Computed values

At the r2SCAN meta-GGA level, GaCr₄GeC₂ (P6̄m2, #187) shows a magnetic moment of 0.29 μB per formula unit.

According to PBEsol+SOC, Mn2RuC6N6 (P-31m) (remark: not the ground state) has a total spin moment per formula unit of 10.00 μB.

At the r²SCAN+rVV10 level, Cs2TaI5Cl (I4mm) shows a total spin moment of 0.00 μB/formula unit.

At the TM level, YCrF6 (R-3) (remark: other calculations of this phase find no net moment) shows a net magnetic moment per f.u. of 3.00 Bohr magnetons.

At the WC level, iron orthotitanate (Fd3̄m, #227) (remark: other calculations of this phase find no net moment) shows a magnetic moment of 8.00 μB per formula unit.

According to DFT-LDA, CuLiNi₄ (P2/m, #10) (remark: another spin order may be lower) has a total magnetic moment per formula unit of 1.46 μB.

According to r²SCAN+D3(BJ), WVS₃Se (P3m1, #156) (remark: another spin order may be lower) has a magnetic moment per formula unit of 0.95 μB.

At the PBEsol+SOC level, FeMn₃Co₄ (Im3̄m, #229) (remark: another spin order may be lower) shows a magnetic moment per formula unit of 16.99 μB.

At the r²SCANh level, AuRbO₂ (Cmcm, #63) shows a net moment per formula unit of 0.00 μB.

According to r2SCAN meta-GGA, Re₂PbO₆ (P3̄1m, #162) (remark: another spin order may be lower) has a net magnetic moment of 4.00 μB/formula unit.

At the r2SCAN meta-GGA level, BiSn₂Ga (R3m, #160) shows a total magnetic moment per formula unit of 0.00 μB.

At the r2SCAN meta-GGA level, Co₈Fe₃Si₅ (Pm3̄m, #221) shows a net magnetic moment of 19.93 μB/formula unit.